{"formula": "SrB12H12 (strontium dodecahydro-closo-dodecaborate)", "sg": "P31c", "xc": "r²SCAN + spin-orbit coupling", "valence spin splitting [meV]": 0.00, "conduction spin splitting [meV]": 0.00}